Formula, Symmetry, Method, Result
AlMg2SbO6, R3, r2SCAN with spin–orbit coupling, VB spin splitting 7 meV; conduction-band spin splitting Δc 0.00 meV
Cs5SbS4F2, Amm2, r2SCAN with spin–orbit coupling, VB spin splitting 3 meV; conduction-band spin splitting Δc 0.00 meV
C14H12F3NO4, P-1, r2SCAN with spin–orbit coupling, VB spin splitting 0.00 meV; valence-band spin-splitting coefficient α 0.00 eV Å; conduction-band spin splitting Δc 0.00 meV; coefficient α of the linear-in-k spin splitting in the conduction band 0.00 eV Å
MgTeO4, P2_1/c, r2SCAN with spin–orbit coupling, VB spin splitting 0.00 meV; valence-band spin-splitting coefficient α 0.00 eV Å; conduction-band spin splitting Δc 0.00 meV; coefficient α of the linear-in-k spin splitting in the conduction band 0.00 eV Å
AcSnF7 (actinium tin fluoride), P2_1, r2SCAN with spin–orbit coupling, VB spin splitting 31 meV; valence-band spin-splitting coefficient α 0.30 eV Å; conduction-band spin splitting Δc 0.00 meV
SrBaGeS4, P2_1/m, r2SCAN with spin–orbit coupling, VB spin splitting 0.00 meV; valence-band spin-splitting coefficient α 0.00 eV Å; conduction-band spin splitting Δc 0.00 meV; coefficient α of the linear-in-k spin splitting in the conduction band 0.00 eV Å
CsAs4O6Br, P6/mmm, r2SCAN with spin–orbit coupling, VB spin splitting 0.00 meV; valence-band spin-splitting coefficient α 0.00 eV Å; conduction-band spin splitting Δc 0.00 meV; coefficient α of the linear-in-k spin splitting in the conduction band 0.00 eV Å
Bi2AgS3F, P2_1/m, r2SCAN with spin–orbit coupling, VB spin splitting 0.00 meV; valence-band spin-splitting coefficient α 0.00 eV Å; conduction-band spin splitting Δc 0.00 meV; coefficient α of the linear-in-k spin splitting in the conduction band 0.00 eV Å